DFT results

compound, space group, theory, result
rhombohedral InGa3O6, #146, PET-MAD-S 1.6+D3(BJ) (machine-learned potential), volume of the unit cell (hexagonal axes) 308.2 Å³; number of atoms in the cell 30
Ca5Zn7Mo6O30, P1, DFT (r2SCAN), volume of the unit cell 612.5 Å³; number of formula units Z 1
orthorhombic Hf2TiN, #65, HISS, cell volume V (8 atoms) 130.4 Å³
cubic LaV2Al20, #227, revTPSS, cell volume 3038 Å³; number of atoms in the cell 184; volume per atom 16.51 Å³
monoclinic In3Ga2AlP6, #8, r2SCAN+D3(BJ), conventional cell volume (Z = 2) 543.3 Å³; volume per atom 22.64 Å³
orthorhombic YCoSi2, #63, r2SCAN+rVV10, unit cell volume (16 atoms) 255.8 Å³
monoclinic NiZn2Ta2O8, #15, PBE+U, volume of the unit cell 599.6 Å³; number of formula units Z 4; volume per atom 11.53 Å³
orthorhombic Nb2CN, #59, PET-MAD-S 1.6 (machine-learned potential), unit cell volume (Z = 2) 89.23 Å³; volume per atom 11.15 Å³